formula & symmetry & theory & calculated band gap [eV] \\
\hline
AuSe$_2$ & No. 13 & optB86b-vdW & 0.00 \\